1. Fe2AlGa3 (C2): DFT-PBEsol net magnetic moment per f.u. 0.00 Bohr magnetons
2. CaFe2(CO3)4 (P-1): r2SCAN+U total magnetic moment 0.00 μB/formula unit
3. CuS2C2O6F6 (P-1): DFT-r2SCAN (remark: other calculations of this phase find no net moment) total magnetic moment 1.00 μB per formula unit
4. CoZn4O5 (Immm): DFT (LDA) (remark: another spin order may be lower) net moment 3.02 μB/formula unit
5. SrAl2O4 (strontium aluminate) (P21/c): DFT-r2SCAN net moment 0.00 μB/formula unit
6. LiBiTeI2 (P3m1): r2SCAN+rVV10 net magnetic moment 0.00 μB per formula unit
7. Al4AsP3 (P-43m): HSEsol net moment per formula unit 0.00 μB
8. MoNi9 (P-1): DFT-PBE net moment per formula unit 0.00 μB
9. SnO2 (I4/m): DFT-r2SCAN net magnetic moment 0.00 μB/formula unit
10. HP-bismuth oxide (P31c): r2SCAN+D4 total spin moment 0.00 μB per formula unit
11. L12 Pt3Fe: DFT-PBEsol (remark: not the ground state) magnetic moment per formula unit 4.08 μB
12. beta-niobium oxynitride: r2SCAN+rVV10 magnetic moment 0.00 μB/formula unit
13. Cs2Ca2SbAs (Pmma): r2SCAN+rVV10 magnetic moment per formula unit 0.00 μB
14. La3FeAl2O9 (P4/mmm): DFT-r2SCAN (remark: another spin order may be lower) total magnetic moment per formula unit 2.33 μB
15. Magnéli phase V5O9: r2SCAN+U net magnetic moment per f.u. 7.0 Bohr magnetons
16. Pt4Co2Ge3 (Amm2): LAK (remark: another spin order may be lower) net magnetic moment 2.77 μB/formula unit
17. PtTi2O6 (P42/mnm): r2SCAN+U magnetic moment 0.00 μB per formula unit
18. NbWMoO9 (P3m1): DFT-r2SCAN (remark: doubtful; another spin order may be lower) net magnetic moment 1.00 μB/formula unit
19. CaAg2F5 (Pbcn): DFT-r2SCAN magnetic moment per formula unit 1.00 μB
20. ZnSnSe3 (P2221): r2SCAN+rVV10 magnetic moment per formula unit 0.00 μB
21. Sc5HfN4 (C2/m): DFT-r2SCAN net magnetic moment 0.00 μB/formula unit
22. MnBiO4 (Cmmm): DFT-PBEsol (remark: other calculations of this phase find no net moment) total spin moment per formula unit 3.01 μB
23. NbFeRuZn (I-4m2): DFT-r2SCAN net moment 0.00 μB/formula unit
24. 1T-VSeS: r2SCAN+rVV10 net moment per formula unit 1.04 μB
25. Mn3Sn (Pm-3m): DFT-r2SCAN (remark: not the ground state) magnetic moment 11.23 μB per formula unit
26. MnCuZn6 (P4/mmm): HISS total spin moment 4.05 μB/formula unit
27. BiSbCl2 (C2/m): r2SCAN+rVV10 net magnetic moment 0.00 μB/formula unit
28. LaNiPb3 (Cmmm): DFT-r2SCAN total magnetic moment 0.00 μB/formula unit
29. Ti2MnFe (Pm-3m): DFT-PBEsol (remark: another spin order may be lower) total magnetic moment 0.51 μB per formula unit
30. Mn2FePt9 (P-3m1): DFT (LDA) (remark: another spin order may be lower) total spin moment 12.53 μB/formula unit
31. Ba2FePbO6 (Fm-3m): DFT-PBEsol (remark: not the ground state) net magnetic moment 3.40 μB/formula unit
32. CsLaCdS3 (Cmcm): r2SCAN+rVV10 magnetic moment 0.00 μB/formula unit